Computed values

At the TPSS level, SnCr6Si [R-3] shows a calculated band-gap energy of 0.00 eV.
According to r²SCAN+SOC, CB electrons in ZnN6 [C2] has a maximum power factor per unit relaxation time (PF/τ) at room temperature of 11 ×10¹⁰ W/(m K² s), a maximum power factor per unit relaxation time (PF/τ) at 600 K of 17 ×10¹⁰ W/(m K² s) and a maximum power factor per unit relaxation time (PF/τ) at 900 K of 19 ×10¹⁰ W/(m K² s).
According to r²SCAN, CaIrO3-type MgSiO3 has a calculated band-gap energy of 6.02 eV. When MgSiO3 (enstatite, Pbca) is measured, the band gap is 8.8 eV (300 K, normal-incidence specular reflectance).
According to r²SCAN, Tl2Li3Br5 [C2/m] (+1% biaxial strain in the (001) plane) has an E_strained − E_unstrained of 0.646 meV atom⁻¹ and an average in-plane stress (tensile positive) of 0.370 GPa.